formula; space group; case; method; Gd IS (vs. SmPd₃ source) [mm/s]; Gd quadrupole interaction eQV_zz [mm/s]; zz component of the Gd electric-field-gradient tensor in its principal axis system [×10²¹ V/m²]; (Vxx − Vyy)/Vzz at the Gd site
rhombohedral GdI (gadolinium iodide); R3̄m; Gd-155 Moessbauer spectrometry; r²SCAN+rVV10; 0.41; -2.38; -5.40; 0.00
hexagonal gadolinium scandate; P6₃/mmc; Gd-155 Moessbauer spectrometry; DFT-r2SCAN; 0.54; 10.92; 24.8; 0.00
Gd2H4Se; R-3m; 155Gd Mössbauer spectrum; DFT-r2SCAN; 0.57; 3.04; 6.92; 0.02